crystal & space group & system & functional & result \\
\hline
Zn2VN3 (zinc vanadium nitride) & #36 & at 600 K & DFT-r2SCAN & 50% thermal conductivity accumulation frequency at 100 nm grain size 81 cm-1; 90% thermal conductivity accumulation frequency at 100 nm grain size 236 cm-1 \\
Ti6RhSb2 (titanium rhodium antimonide) & #189 & - & DFT-r2SCAN & unscreened intraband plasma energy 3.07 eV; unscreened plasma energy (minimum over polarisation directions) 1.69 eV; lowest plasmon energy ħω_pl 17.10 eV; −ε′/ε″ (633 nm) 0.08; solar absorptance of an opaque sample 43 %; visible transmittance T_vis at a film thickness of 10 nm 26 % \\
LiYRhP (lithium yttrium rhodium phosphide) & #216 & - & DFT-PBEsol & elastic constant C44 31.58 GPa; isotropic Poisson ratio (VRH) 0.378; longitudinal acoustic velocity (polycrystalline average) 5.067 km/s; polycrystalline transverse sound velocity 2.241 km/s; θ_D from elastic constants 304.6 K \\
ordered Sc7Hf0.5Zr0.5 & #38 & - & DFT-r2SCAN & resistivity–mean free path product along the worst axis 30.6 ×10⁻¹⁶ Ω m²; current spin polarization 38 % \\